Computed values

According to r²SCAN, NbV2C in Cmcm has an electrical resistivity along the a axis at 300 K of 15 uOhm cm, a resistivity ρb at T = 300 K of 17 uOhm cm and a ρ (I ∥ c) at 300 K of 17 uOhm cm.
According to PBEsol + SOC, TiP-type HfAs in P63/mmc has an electrical resistivity along the a axis at 300 K of 34 uOhm cm and a ρ (I ∥ c) at 300 K of 57 uOhm cm.